- Ba2SrSn3O9 (P4/mmm): DFT-PBEsol volume of the unit cell (15 atoms) 207.4 Å³
- rhombohedral Ta₄Nb₃C₇ (R3m): r2SCAN+rVV10 unit cell volume (hexagonal axes, 42 atoms) 468.3 Å³
- cristobalite-type BAsO4 (I-4): PBE+D3(BJ) cell volume 137.7 Å³, number of formula units Z 2
- cubic CoV (Pm-3m): DFT-r2SCAN cell volume (2 atoms) 24.11 Å³
- cubic ReFe₁₅ (Pm-3m): DFT-r2SCAN cell volume (16 atoms) 187.0 Å³
- monoclinic RbNaBi₂F₈ (P2/m): DFT-PBEsol unit-cell volume 200.8 Å³, number of formula units Z 1
- AlVNb2O8 (Cm): DFT-PBEsol volume of the unit cell 291.0 Å³, number of formula units Z 2, volume per atom 12.12 Å³
- monoclinic Nb₄P₄SeS₃ (C2): DFT-PBEsol conventional cell volume (24 atoms) 385.9 Å³
- 15R-zinc sulfide (R3m): DFT-PBEsol unit cell volume (hexagonal axes, Z = 15) 576.5 Å³
- monoclinic Mg₂BN₂I (C2/c): SCAN+rVV10 unit cell volume 389.0 Å³, number of formula units Z 4
- Ni (Fm-3m): r2SCAN+D3 unit cell volume 41.44 Å³, number of atoms in the cell 4
- B2 ScPt (Pm-3m): DFT-PBEsol volume of the conventional unit cell 34.60 Å³, number of formula units Z 1
- Cu2ClI (R-3m): GFN1-xTB (tight binding) volume of the unit cell (hexagonal axes) 246.2 Å³, number of formula units Z 3
- orthorhombic U₂Si (Cmcm): DFT-r2SCAN cell volume V (Z = 4) 238.6 Å³
- Ti6HgTlN2 (Fm-3m): DFT-r2SCAN unit-cell volume 583.6 Å³, number of atoms in the cell 40, volume per atom 14.59 Å³
- tetragonal VMoBr₆ (P4₂/m): DFT-r2SCAN conventional cell volume (Z = 2) 509.6 Å³, volume per atom 31.85 Å³